Calculated properties

[r²SCAN] SrZrN2 (space group R-3m, #166): r2SCAN λep at 0.1 e⁻/atom doping = 0.33, Allen-Dynes logarithmic average frequency ωln for n-type doping of 0.1 carriers per atom, calculated with r2SCAN = 34.9 meV, superconducting critical temperature Tc at an electron doping of 0.1 per atom (anisotropic theory, r2SCAN) = 0.4 K, r2SCAN superconducting transition temperature at a doping of 0.1 electrons per atom = 0.4 K
[r²SCAN+rVV10 with HSE06 band edges] trigonal Te (space group P3121, #152), As_Te defect: transition level ε(1-/0) measured from the VBM = 0.00 eV, transition level ε(1-/0) measured down from the CBM = 0.60 eV
[r²SCAN] C9H14O3 (space group P-1, #2): band gap Eg neglecting spin-orbit coupling (r2SCAN) = 3.25 eV
[r²SCAN] gamma-Li3VO4, evaluated at temperature T = 600 K: lattice thermal conductivity κL = 5.6 W/(m·K), isotope-pure lattice thermal conductivity (LTC) = 5.7 W/(m·K), lattice thermal conductivity at a grain size of 100 nm = 4.4 W/(m·K), lattice heat diffusivity = 1.6 mm²/s, CV per unit volume = 3.48 MJ/(m³ K), mode-heat-capacity-weighted average anharmonic linewidth as a percentage of frequency = 4.2
[r²SCAN] Y3Ir7Zn2 (space group R-3m, #166): DOS at EF with SOC = 0.59 per eV per atom, cohesive energy Ec including the spin-orbit interaction = 5.72 eV/atom
[r²SCAN] W2Be17 (space group R-3m, #166): ΔEf = -0.1 eV/atom
[PET-MAD-S 1.6 (machine-learned potential)] SrAg2In5(0 1 0) surface (space group Immm, #71), film 12.2 angstroms in thickness: surface energy γ = 0.7 J/m^2
[GFN1-xTB (tight binding)] B4P3Bi (space group Amm2, #38): calculated direct band gap = 0.682 eV
[r²SCAN] LuHS (space group P-6m2, #187): energy above the hull (EAH) = 0.0 meV per atom, cohesive energy = 4.91 eV/atom, ρ = 8.23 g/cm3
[r²SCAN] V5S4 (space group I4/m, #87), dilute Zn dopant (remark: it replaces S; with a chemical potential of -2.64 eV for the replaced atom): impurity solution energy relative to its pure element = 0.82 eV
[GGA-PBEsol] SrBi2Al2O7 (space group R32, #155): ΔEf = -2.3 eV/atom
[r²SCAN+rVV10] Sr2Ca2Sb2O (space group I4/mmm), at 300 K: frequency ω at which the normalized cumulative κL of 100 nm grains reaches 50% = 79 cm⁻¹, frequency ω at which the normalized cumulative κL of 100 nm grains reaches 90% = 211 cm⁻¹